Nd5Tl3 (space group I4/mcm) / r2SCAN / formation enthalpy -0.46 eV per atom